{"compound": "ErPdPb", "space_group": "P-62m", "method": "DFT (r2SCAN)", "interband ε2 (3 eV)": 18, "interband ε2 (5 eV)": 8.3}
{"compound": "In₃Au₃Ba", "space_group": "Pmmn", "method": "DFT (r2SCAN)", "interband ε2 (0.5 eV)": 72, "interband ε2 (0.75 eV)": 56, "interband ε2 (1 eV)": 53, "interband ε2 (1.25 eV)": 36, "interband ε2 (1.5 eV)": 26, "interband ε2 (2 eV)": 13}
{"compound": "Sn₂Nb", "space_group": "Fddd", "method": "DFT (r2SCAN)", "interband ε2 (0.5 eV)": 72, "interband ε2 (0.75 eV)": 48, "interband ε2 (1 eV)": 29, "interband ε2 (1.25 eV)": 22, "interband ε2 (1.5 eV)": 22, "interband ε2 (2 eV)": 21}
{"compound": "Au₆Pd₂Hf", "space_group": "C2/m", "method": "DFT (r2SCAN)", "interband ε2 (0.5 eV)": 73, "interband ε2 (0.75 eV)": 43, "interband ε2 (1 eV)": 32, "interband ε2 (1.25 eV)": 27, "interband ε2 (1.5 eV)": 26, "interband ε2 (2 eV)": 19}
{"compound": "ZrHf₂ScP₄", "space_group": "P2/m", "method": "DFT (r2SCAN)", "interband ε2 (0.5 eV)": 33, "interband ε2 (0.75 eV)": 14, "interband ε2 (1 eV)": 9.2, "interband ε2 (1.25 eV)": 7.2, "interband ε2 (1.5 eV)": 6.4, "interband ε2 (2 eV)": 7.7}
{"compound": "Sn₃GaSr₂", "space_group": "Pmm2", "method": "DFT (r2SCAN)", "interband ε2 (0.5 eV)": 44, "interband ε2 (0.75 eV)": 29, "interband ε2 (1 eV)": 16, "interband ε2 (1.25 eV)": 13, "interband ε2 (1.5 eV)": 13, "interband ε2 (2 eV)": 16}
{"compound": "Cu₂Ni₄La₃", "space_group": "C2/m", "method": "DFT (r2SCAN)", "interband ε2 (3 eV)": 14, "interband ε2 (5 eV)": 5.0}
{"compound": "Zn₂NbTi", "space_group": "P4/mmm", "method": "DFT (r2SCAN)", "interband ε2 (0.5 eV)": 68, "interband ε2 (0.75 eV)": 41, "interband ε2 (1 eV)": 30, "interband ε2 (1.25 eV)": 23, "interband ε2 (1.5 eV)": 19, "interband ε2 (2 eV)": 18}
{"compound": "LiCaGa4", "space_group": "P-6m2", "method": "DFT (r2SCAN)", "interband ε2 (0.5 eV)": 14, "interband ε2 (0.75 eV)": 8.8, "interband ε2 (1 eV)": 16, "interband ε2 (1.25 eV)": 16, "interband ε2 (1.5 eV)": 19, "interband ε2 (2 eV)": 24}
{"compound": "Pt₉Ta₂Sc", "space_group": "P4/mmm", "method": "DFT (r2SCAN)", "interband ε2 (0.5 eV)": 27, "interband ε2 (0.75 eV)": 15, "interband ε2 (1 eV)": 15, "interband ε2 (1.25 eV)": 29, "interband ε2 (1.5 eV)": 31, "interband ε2 (2 eV)": 28}
{"compound": "SnRuY₂", "space_group": "P4/mmm", "method": "DFT (r2SCAN)", "interband ε2 (0.5 eV)": 34, "interband ε2 (0.75 eV)": 25, "interband ε2 (1 eV)": 33, "interband ε2 (1.25 eV)": 32, "interband ε2 (1.5 eV)": 25, "interband ε2 (2 eV)": 23}
{"compound": "La2AgGa3Al4", "space_group": "P-4m2", "method": "DFT (r2SCAN)", "interband ε2 (3 eV)": 21, "interband ε2 (5 eV)": 7.1}
{"compound": "Sn₃ZnPt₁₂", "space_group": "P4/mmm", "method": "DFT (r2SCAN)", "interband ε2 (0.5 eV)": 28, "interband ε2 (0.75 eV)": 21, "interband ε2 (1 eV)": 28, "interband ε2 (1.25 eV)": 35, "interband ε2 (1.5 eV)": 42, "interband ε2 (2 eV)": 42}
{"compound": "ZrHfO", "space_group": "P2₁/c", "method": "DFT (r2SCAN)", "interband ε2 (0.5 eV)": 42, "interband ε2 (0.75 eV)": 30, "interband ε2 (1 eV)": 25, "interband ε2 (1.25 eV)": 19, "interband ε2 (1.5 eV)": 17, "interband ε2 (2 eV)": 15}
{"compound": "CuPd₂Mg₃Y₃", "space_group": "P6̄2m", "method": "DFT (r2SCAN)", "interband ε2 (3 eV)": 8.9, "interband ε2 (5 eV)": 4.6}
{"compound": "PtAuSb", "space_group": "C2/m", "method": "DFT (r2SCAN)", "interband ε2 (0.5 eV)": 89, "interband ε2 (0.75 eV)": 67, "interband ε2 (1 eV)": 52, "interband ε2 (1.25 eV)": 38, "interband ε2 (1.5 eV)": 28, "interband ε2 (2 eV)": 22}
{"compound": "Ga₂AuPd₂", "space_group": "P4/mbm", "method": "DFT (r2SCAN)", "interband ε2 (0.5 eV)": 33, "interband ε2 (0.75 eV)": 26, "interband ε2 (1 eV)": 26, "interband ε2 (1.25 eV)": 27, "interband ε2 (1.5 eV)": 14, "interband ε2 (2 eV)": 17}
{"compound": "ZrAs₂", "space_group": "P4/nmm", "method": "DFT (r2SCAN)", "interband ε2 (3 eV)": 18, "interband ε2 (5 eV)": 14}
{"compound": "PtPd₂B", "space_group": "Pmmn", "method": "DFT (r2SCAN)", "interband ε2 (3 eV)": 11, "interband ε2 (5 eV)": 6.6}
{"compound": "Cu₆Pd₂Ge", "space_group": "C2/m", "method": "DFT (r2SCAN)", "interband ε2 (0.5 eV)": 83, "interband ε2 (0.75 eV)": 52, "interband ε2 (1 eV)": 37, "interband ε2 (1.25 eV)": 26, "interband ε2 (1.5 eV)": 22, "interband ε2 (2 eV)": 16}
{"compound": "Ti₄C₂Se", "space_group": "Cmcm", "method": "DFT (r2SCAN)", "interband ε2 (0.5 eV)": 54, "interband ε2 (0.75 eV)": 50, "interband ε2 (1 eV)": 37, "interband ε2 (1.25 eV)": 26, "interband ε2 (1.5 eV)": 20, "interband ε2 (2 eV)": 17}
{"compound": "SnSc₃", "space_group": "P6₃/mmc", "method": "DFT (r2SCAN)", "interband ε2 (0.5 eV)": 42, "interband ε2 (0.75 eV)": 32, "interband ε2 (1 eV)": 21, "interband ε2 (1.25 eV)": 16, "interband ε2 (1.5 eV)": 17, "interband ε2 (2 eV)": 20}
{"compound": "NbCo2B2", "space_group": "I4/mmm", "method": "DFT (r2SCAN)", "interband ε2 (0.5 eV)": 67, "interband ε2 (0.75 eV)": 31, "interband ε2 (1 eV)": 26, "interband ε2 (1.25 eV)": 29, "interband ε2 (1.5 eV)": 26, "interband ε2 (2 eV)": 21}
{"compound": "Sc₆As₅S", "space_group": "C2/m", "method": "DFT (r2SCAN)", "interband ε2 (3 eV)": 11, "interband ε2 (5 eV)": 8.4}